Q: What does PBEsol+DMFT give for iron diarsenide (FeAs2) [I4/mcm, tetragonal]?
A: The electronic heat capacity coefficient γ is 5.841 mJ/(mol K²).

Task: estimate the DFT (r2SCAN) result for Rh6ScZr [P4/mmm, tetragonal].
Answer: energy above hull 1 meV/atom, cohesive energy 5.99 eV/atom, states at Fermi level 0.86 per eV per atom, unenhanced Sommerfeld coefficient 16.32 mJ/(mol K²) and density 10.44 g/cm³